DFT results

* SnCa6GeO2 (space group Fm-3m): GGA-PBE unit cell volume 890.4 Å³, number of formula units Z 4
* Sn3Ge4C3 (space group Cm): GGA-PBEsol unit cell volume (20 atoms) 373.4 Å³
* RbCl3 (space group P-1): PET-OMat-S (machine-learned potential) volume of the unit cell (Z = 2) 345.7 Å³
* NOBr (space group P21/c): optB86b-vdW unit cell volume (12 atoms) 242.8 Å³
* bismuth manganese oxide BiMnO3 (space group R3m): GGA-PBE conventional cell volume (hexagonal axes, 15 atoms) 194.7 Å³
* ZrSc4O2N4 (space group C2/m): r²SCAN cell volume 270.2 Å³, number of atoms in the cell 22, volume per atom 12.28 Å³
* francium sodium yttrium fluoride Fr2NaYF6 (space group Fm-3m): HSE06 cell volume V 785.6 Å³, number of atoms in the cell 40
* PbCd4S4Se (space group R3m): PET-MAD-S 1.6 (machine-learned potential) unit cell volume (hexagonal axes) 827.7 Å³, number of formula units Z 3, volume per atom 27.59 Å³
* BaGeP2 (space group I-42d): GGA-PBEsol cell volume 400.2 Å³, number of atoms in the cell 16
* calcium platinum oxide Ca6Pt2O (space group P21/c): r²SCAN volume of the conventional unit cell 455.9 Å³, number of atoms in the cell 18
* Zr4SiN5 (space group R-3m): rMS-RPBEl conventional cell volume (hexagonal axes) 339.1 Å³, number of atoms in the cell 30, volume per atom 11.30 Å³
* SiO2 (space group P6222): GGA-PBEsol volume of the unit cell (Z = 3) 126.2 Å³
* niobium phosphide NbP4 (space group C2/c): PET-OMAD-S (machine-learned potential) unit cell volume 340.4 Å³, number of atoms in the cell 20, volume per atom 17.02 Å³
* intermetallic Ti2VAu (space group Ama2): vdW-DF3-opt1 conventional cell volume (Z = 4) 245.2 Å³
* L12 TiPd3: PET-OMAD-S (machine-learned potential) volume of the conventional unit cell 57.83 Å³, number of formula units Z 1
* Ni4Y2AsP3 (space group P-4m2): r²SCAN cell volume 145.8 Å³, number of atoms in the cell 10
* Ga2In2SbAs3 (space group R3m): optB88-vdW volume of the unit cell (hexagonal axes) 689.9 Å³, number of atoms in the cell 24
* Li5PTe (space group P4/mmm): MS2 volume of the conventional unit cell (Z = 1) 118.3 Å³
* cubic NbAgO3: r²SCAN unit cell volume (5 atoms) 62.15 Å³, volume per atom 12.43 Å³
* calcium strontium tin oxide CaSrSn2O6 (space group Fm-3m): r²SCAN unit cell volume 529.7 Å³, number of atoms in the cell 40
* intermetallic Pd12CuSn3 (space group P4/mmm): r²SCAN cell volume V (Z = 1) 249.1 Å³, volume per atom 15.57 Å³
* calcium oxide CaO2 (space group Immm): GGA-PBEsol unit cell volume 74.95 Å³, number of formula units Z 2
* Hf2N2Se (space group P63/mmc): LDA unit cell volume 142.5 Å³, number of formula units Z 2
* Bi2TeCl (space group R-3m): optB88-vdW conventional cell volume (hexagonal axes, Z = 6) 829.9 Å³